DFT results

r2SCAN gives Zn2Rh4FeMg (space group #123) a logarithmic volume derivative of the magnetic moment of 0.64 and a modulus of hydrostatic compression of 179 GPa.
r2SCAN gives Ru19Gd5P12 (space group #189) a logarithmic volume derivative of the magnetic moment of 0.05 and a modulus of hydrostatic compression of 219 GPa.
r2SCAN predicts that MnFe14Al (space group Cmmm) has a logarithmic volume derivative of the magnetic moment of 0.64 and a modulus of hydrostatic compression of 158 GPa.
r2SCAN predicts that IrCoMn4Si2 (space group #115) has a logarithmic volume derivative of the magnetic moment of 1.13 and a modulus of hydrostatic compression of 180 GPa.
r2SCAN predicts that ZnAg4F7 (space group #12) has a logarithmic volume derivative of the magnetic moment of 0.03 and a modulus of hydrostatic compression of 46.3 GPa.
r2SCAN predicts that Hf3WFe8 (space group R3m) has a logarithmic volume derivative of the magnetic moment of 1.16 and a modulus of hydrostatic compression of 169 GPa.
r2SCAN gives TiHf (space group #63) a logarithmic volume derivative of the magnetic moment of 9.25 and a modulus of hydrostatic compression of 109 GPa.
r2SCAN gives Cr2Pd9Cu (space group P4/mmm) a logarithmic volume derivative of the magnetic moment of 0.59 and a modulus of hydrostatic compression of 171 GPa.
r2SCAN gives CoGe2 (cobalt digermanide) (space group #58) a logarithmic volume derivative of the magnetic moment of 1.87 and a modulus of hydrostatic compression of 103 GPa.
r²SCAN+rVV10 predicts that Eu4Sb2O (space group #139) has a logarithmic volume derivative of the magnetic moment of 0.00 and a modulus of hydrostatic compression of 51.1 GPa.
r2SCAN gives SnV4Ta3 (space group #123) a logarithmic volume derivative of the magnetic moment of 2.17 and a modulus of hydrostatic compression of 170 GPa.
r2SCAN gives Ga2Y6O (space group #14) a logarithmic volume derivative of the magnetic moment of 0.10 and a modulus of hydrostatic compression of 63.6 GPa.